Task: estimate the HSE result for hexagonal diamond Si in P63/mmc (+1% biaxial strain in the (11-20) plane).
Answer: strain perpendicular to the (11-20) plane -0.438 %